Computed values

We ran an independent-particle absorption spectrum (r²SCAN, shifted to HSE06's gap) on CaPt(CN)<sub>2</sub> (C2/m, no. 12) (gap: HSE06, wavelength: 589, thickness: 500) and found that its theoretical offset of the absorption edge above E<sub>g</sub> is 0.02 eV, its variation of the optical absorption onset with polarisation is 0.97 eV, its abs. coeff. (589 nm) is 18.82 per μm, its maximum theoretical power conversion efficiency (PCE) of a solar absorber layer 500 nm thick is 32.3 %, its optical constant n at 589 nm is 2.44 and its birefringence Δn at 589 nm is 0.638.
Experimentally, MgSe (phase not stated) has a refractive index of 2.42 (at 589 nm). When zinc-blende magnesium selenide (F-43m, no. 216) (gap: G0W0, wavelength: 589, thickness: 500) is calculated with an independent-particle absorption spectrum (r²SCAN+rVV10, shifted to G0W0's gap), the theoretical offset of the absorption edge above E<sub>g</sub> is 0.01 eV, the variation of the optical absorption onset with polarisation is 0.00 eV, the abs. coeff. (589 nm) is 0.00 per μm, the maximum theoretical power conversion efficiency (PCE) of a solar absorber layer 500 nm thick is 0.0 %, the optical constant n at 589 nm is 2.05 and the birefringence Δn at 589 nm is 0.000.
We ran an independent-particle absorption spectrum (r²SCAN, shifted to HSE06's gap) on RbCuTiTe3 (Pnna) (gap: HSE06, wavelength: 589, thickness: 50) and found that its theoretical offset of the absorption edge above E<sub>g</sub> is 0.19 eV, its optical constant n at 589 nm is 3.28 and its birefringence Δn at 589 nm is 0.529.
We ran an independent-particle absorption spectrum (r²SCAN, shifted to r²SCAN+rVV10's gap) on SrSnSeS (P4mm, no. 99) (gap: own, wavelength: 589, thickness: 500) and found that its theoretical offset of the absorption edge above E<sub>g</sub> is 0.15 eV, its variation of the optical absorption onset with polarisation is 0.61 eV, its abs. coeff. (589 nm) is 48.19 per μm, its maximum theoretical power conversion efficiency (PCE) of a solar absorber layer 500 nm thick is 0.8 %, its optical constant n at 589 nm is 3.46 and its birefringence Δn at 589 nm is 0.563.
When Na<sub>2</sub>PdTe<sub>2</sub> (Cmc2<sub>1</sub>, no. 36) (gap: own, wavelength: 2000, thickness: 500) is calculated with DFT (r2SCAN), the theoretical offset of the absorption edge above E<sub>g</sub> is 0.53 eV, the theoretical Kane parameter E<sub>p</sub> for the transition across the lowest direct bandgap is 0.91 eV, the variation of the optical absorption onset with polarisation is 0.13 eV, the abs. coeff. (2000 nm) is 0.00 per μm and the maximum theoretical power conversion efficiency (PCE) of a solar absorber layer 500 nm thick is 14.2 %.
We ran an independent-particle absorption spectrum (r²SCAN+rVV10, shifted to HSE06's gap) on Tl<sub>3</sub>TaS<sub>4</sub> (I-43m, no. 217) (gap: HSE06, wavelength: 589, thickness: 500) and found that its theoretical offset of the absorption edge above E<sub>g</sub> is 0.20 eV, its variation of the optical absorption onset with polarisation is 0.00 eV, its abs. coeff. (589 nm) is 0.00 per μm, its maximum theoretical power conversion efficiency (PCE) of a solar absorber layer 500 nm thick is 1.6 % and its Abbe number V<sub>d</sub> is 9.6.
We ran an independent-particle absorption spectrum (r²SCAN+D4, shifted to HSE06's gap) on LiP (P3221) (gap: HSE06, wavelength: 589, thickness: 500) and found that its theoretical offset of the absorption edge above E<sub>g</sub> is 0.56 eV, its variation of the optical absorption onset with polarisation is 0.09 eV, its abs. coeff. (589 nm) is 11.57 per μm, its maximum theoretical power conversion efficiency (PCE) of a solar absorber layer 500 nm thick is 12.8 %, its optical constant n at 589 nm is 4.02 and its birefringence Δn at 589 nm is 1.872.
When Na<sub>4</sub>Si<sub>5</sub>O<sub>12</sub> (Ima2, no. 46) (gap: HSE06, wavelength: 250, thickness: 500) is calculated with an independent-particle absorption spectrum (r²SCAN+rVV10, shifted to HSE06's gap), the theoretical offset of the absorption edge above E<sub>g</sub> is 0.33 eV, the optical constant n at 250 nm is 1.55 and the birefringence Δn at 250 nm is 0.010.
We ran an independent-particle absorption spectrum (r²SCAN, shifted to HSE06's gap) on antifluorite dilithium sulfide (gap: HSE06, wavelength: 589, thickness: 500) and found that its theoretical offset of the absorption edge above E<sub>g</sub> is 1.02 eV, its variation of the optical absorption onset with polarisation is 0.00 eV, its abs. coeff. (589 nm) is 0.00 per μm, its maximum theoretical power conversion efficiency (PCE) of a solar absorber layer 500 nm thick is 0.0 %, its optical constant n at 589 nm is 1.99 and its birefringence Δn at 589 nm is 0.000.
When NaInAl2S4 (P4/mcc) (gap: HSE06, wavelength: 589, thickness: 500) is calculated with an independent-particle absorption spectrum (r²SCAN, shifted to HSE06's gap), the theoretical offset of the absorption edge above E<sub>g</sub> is 0.00 eV and the birefringence Δn at 589 nm is 1.073.
When SrCaFe<sub>2</sub>O<sub>4</sub> (I-42m, no. 121) (gap: own, wavelength: 589, thickness: 500) is calculated with r²SCAN+U+rVV10, the theoretical offset of the absorption edge above E<sub>g</sub> is 0.31 eV, the theoretical Kane parameter E<sub>p</sub> for the transition across the lowest direct bandgap is 1.85 eV, the optical constant n at 589 nm is 2.47 and the birefringence Δn at 589 nm is 0.561.
We ran an independent-particle absorption spectrum (PBE, shifted to HSE06's gap) on BaSbSe<sub>2</sub>I (Cmcm, no. 63) (gap: HSE06, wavelength: 589, thickness: 500) and found that its theoretical offset of the absorption edge above E<sub>g</sub> is 0.61 eV, its variation of the optical absorption onset with polarisation is 0.61 eV, its abs. coeff. (589 nm) is 5.75 per μm and its maximum theoretical power conversion efficiency (PCE) of a solar absorber layer 500 nm thick is 18.4 %.
When Li<sub>3</sub>YBi<sub>2</sub>Se<sub>2</sub>S<sub>4</sub> (P-3m1, no. 164) (gap: own, wavelength: 589, thickness: 500) is calculated with DFT (r2SCAN), the theoretical offset of the absorption edge above E<sub>g</sub> is 0.45 eV and the theoretical Kane parameter E<sub>p</sub> for the transition across the lowest direct bandgap is 0.65 eV.
We ran DFT (r2SCAN) on KTaN<sub>2</sub> (I-42d, no. 122) (gap: own, wavelength: 589, thickness: 500) and found that its theoretical offset of the absorption edge above E<sub>g</sub> is 0.08 eV, its theoretical Kane parameter E<sub>p</sub> for the transition across the lowest direct bandgap is 1.27 eV, its optical constant n at 589 nm is 2.50 and its birefringence Δn at 589 nm is 0.037.
When TlHg<sub>2</sub>GaSe<sub>4</sub> (I222, no. 23) (gap: HSE06, wavelength: 589, thickness: 500) is calculated with an independent-particle absorption spectrum (r²SCAN, shifted to HSE06's gap), the theoretical offset of the absorption edge above E<sub>g</sub> is 0.73 eV, the variation of the optical absorption onset with polarisation is 0.23 eV, the abs. coeff. (589 nm) is 0.00 per μm, the maximum theoretical power conversion efficiency (PCE) of a solar absorber layer 500 nm thick is 8.2 %, the optical constant n at 589 nm is 2.93 and the birefringence Δn at 589 nm is 0.502.
We ran an independent-particle absorption spectrum (r²SCAN+rVV10, shifted to HSE06's gap) on BiSb<sub>3</sub>O<sub>8</sub> (C2, no. 5) (gap: HSE06, wavelength: 589, thickness: 500) and found that its theoretical offset of the absorption edge above E<sub>g</sub> is 0.18 eV, its variation of the optical absorption onset with polarisation is 0.27 eV, its abs. coeff. (589 nm) is 0.00 per μm, its maximum theoretical power conversion efficiency (PCE) of a solar absorber layer 500 nm thick is 0.0 %, its optical constant n at 589 nm is 2.23 and its birefringence Δn at 589 nm is 0.106.